First-principles data

compound  space group  case  method  smaller of the magnetic-ion shares of the valence and conduction band edge states in DMFT, taken as 0 when no gap exists or a wide band sets it [%]
Ti₅FeSb₃  P6₃/mcm, hexagonal  double counting: fixed, kelvin: 600  r2SCAN+DMFT at 600 K with a fixed double counting  0.00